Simulation summary

Ag9Cu in P4/mmm by r2SCAN meta-GGA => cell volume V (10 atoms) 167.1 Å³, volume per atom 16.71 Å³
Ba₃Ho₂P₄S₁₆ in Pbcn by revPBE+D3 => cell volume 2373 Å³, number of formula units Z 4, volume per atom 23.73 Å³
Zr2InAl in I-4m2 by PET-OMat-S (machine-learned potential) => volume of the conventional unit cell 169.6 Å³, number of formula units Z 2
TaNb in P4/nmm by r2SCAN meta-GGA => unit cell volume 144.4 Å³, number of formula units Z 4
InAlN₂ in P3m1 by MACE-MPA-0 (machine-learned potential) => cell volume 52.61 Å³, number of formula units Z 1
SrBaNH in R3m by r²SCAN-L => unit cell volume (hexagonal axes, Z = 3) 258.8 Å³
HfSSe in P6₃mc by HSE06+D3(BJ) => unit cell volume 136.5 Å³, number of formula units Z 2
USb₂ in P4/nmm by r2SCAN meta-GGA (remark: not the ground state) => cell volume V (6 atoms) 167.4 Å³